DFT results

## C18H18N8NiO2 [P-1]
r²SCAN+rVV10 results
bulk-to-shear modulus ratio: 2.33
longitudinal sound velocity: 3.80 km s⁻¹
shear wave velocity: 1.98 km s⁻¹
vm: 2.22 km s⁻¹
characteristic Debye temperature Θ: 310 K
minimum lattice thermal conductivity: 0.95 W/mK

## CaCrF5 [P2_12_12_1]
r²SCAN+U results
energy above the ground-state hull: 25 meV per atom
theoretical density: 3.47 g/cm³

## quadruple perovskite Bi2Cl12Cs4Mn
r²SCAN+U+rVV10 results
electron density-of-states effective mass: 1.3 m₀
conduction band effective density of states Nc at 300 K: 3.7e+19 cm^-3
energy separation to the next conduction band of the same spin: 0.19 eV
hole mass: 1.9 m₀
hole density-of-states effective mass: 3.5 m₀
effective density of states in the valence band at 300 K: 1.7e+20 cm^-3

## Ca2Cu2Zn15 [R-3m], neutral vacant copper site (Va(Cu)), copper-rich environment
DFT (r2SCAN) results
defect formation energy (no ionic relaxation): 0.69 eV
ΔM_net: 0.0 Bohr magnetons

## Ba2Sr6MnTi7O24 [Cmm2]
r²SCAN+U results
volume per atom: 12 Å³/atom

## Cl3La3O6W [P6_3/m], T = 300 K
DFT (r2SCAN) results
cubic anharmonic force as a percentage of the harmonic force at classical thermal displacements: 14
four-phonon scattering as a percentage of all scattering of heat-carrying phonons: 4
100 × κC/(κP + κC): 9

## LiSr4 [I4/mmm]
DFT (r2SCAN) results
theoretical density: 2.39 g/cm³
E_coh: 1.74 eV/atom

## Ca2Au7Ga [P-4m2]
DFT (r2SCAN) results
L*: 81
CIELAB red-green coordinate a*: 2
color parameter b*: 15
C*ab: 16

## Bi2Ca2O2S3 [C2/m], holes
r²SCAN + spin-orbit coupling results
Seebeck coefficient S at T = 300 K and doping concentration 1e+18 cm⁻³: 493 uV/K
Seebeck coefficient S at T = 300 K and doping concentration 1e+19 cm⁻³: 297 uV/K
Seebeck coefficient S at T = 300 K and doping concentration 1e+20 cm⁻³: 123 uV/K
Seebeck coefficient S at T = 300 K and doping concentration 1e+21 cm⁻³: 45 uV/K

## O6Ta2V [C2/m]
DFT (PBEsol) results
minimum optical phonon frequency ω_min at the Γ point (imaginary modes negative): 102.4 cm^-1

## C11H12FIN4O3 [P1], at 2 GPa
rVV10 results
remark: without LO-TO splitting
maximum zone-center phonon frequency (no LO-TO splitting): 3533 cm^-1

## P-43m Cu3NbS4(100) deposited on Cmcm Gd3NbO7(010)
r²SCAN+rVV10 with HSE06 band edges results
remark: 4f levels left out
VBO (Cu3NbS4 relative to Gd3NbO7): 1.81 eV
CBO (Cu3NbS4 relative to Gd3NbO7): 0.127 eV

## CsSe3UZn [Cmcm]
r²SCAN+rVV10 shifted to the HSE06 gap results
refractive index n along [100] at λ = 589 nm: 2.21
real part of the refractive index for E ∥ b at 589 nm: 2.31
index of refraction for c-polarized light (589 nm): 2.74

## scheelite-type BaMoO4 [I4_1/a]
DFT (r2SCAN) results
phonon free energy Fph(50 K): 63 meV per atom
phonon free energy Fph(100 K): 60 meV per atom
phonon free energy Fph(200 K): 46 meV per atom
phonon free energy Fph(298 K): 24 meV per atom
phonon free energy Fph(600 K): -81 meV per atom
phonon free energy Fph(1000 K): -274 meV per atom

## Ti3STe5 [P3m1], +3% biaxial strain in the (0001) plane
HSE06+D3(BJ) results
calculated band-gap energy: 0.0 eV

## kiddcreekite (Cu6S8SnW), nitrogen replacing sulfur (N(S)), crystallographic site 16e, x/a = 0.88, y/b = 0.88, z/c = 0.88
r²SCAN with HSE06 band edges results
number of unpaired electrons in the 0 charge state: 1
number of unpaired electrons in the -1 charge state: 0.00